DFT results

When monoclinic sodium manganese dioxide is calculated with r2SCAN+U, the lowest Γ-point optical phonon frequency across both magnetic orders is 174 cm-1 and the spin-phonon shift Δω_s-ph at q = 0 is 11 cm-1.